Calculated properties

Calculations on CoNi12Ge3 (P4/mmm, no. 123) with r2SCAN yield a unit-cell volume of 175.0 Å³ and a number of formula units Z of 1.
With optB88-vdW, we obtain for Zr2NbCo2 (Immm, no. 71) a unit-cell volume (Z = 2) of 169.0 Å³.
Calculations on A15 Mo3Ge (Pm-3n, no. 223) with MS1 yield a unit-cell volume of 119.3 Å³ and a number of formula units Z of 2.
With PBEsol, we obtain for CuPt-ordered InGaAs2 a unit-cell volume (hexagonal axes, 12 atoms) of 305.4 Å³ and a volume per atom of 25.45 Å³.
Calculations on antiperovskite Ca3SnO (Pm-3m) with r2SCAN yield a unit-cell volume of 112.5 Å³ and a number of atoms in the cell of 5.
Calculations on Y4Se3 (R-3m, no. 166) with PBEsol yield a unit-cell volume (hexagonal axes, 21 atoms) of 522.0 Å³.
Calculations on Fr2MoOF5 (I4mm) with r2SCAN+U yield a unit-cell volume (18 atoms) of 406.1 Å³.
Calculations on KNaTa2O6 (P4/mmm, no. 123) with PBEsol yield a unit-cell volume of 123.8 Å³ and a number of formula units Z of 1.